Simulation summary

Formula  Symmetry  System  Functional  Result
ordered Ba<sub>0.75</sub>Sr<sub>0.25</sub>O  #65  conduction-band electrons  r2SCAN + SOC  peak τ-scaled power factor σS²/τ at 300 K 9.4 ×10¹⁰ W/(m K² s); peak τ-scaled power factor σS²/τ at 600 K 29 ×10¹⁰ W/(m K² s); peak τ-scaled power factor σS²/τ at 900 K 54 ×10¹⁰ W/(m K² s)
V<sub>2</sub>K<sub>2</sub>H<sub>3</sub>FCl<sub>4</sub>  #69  -  PBEsol  formation energy per atom -1.14 eV atom⁻¹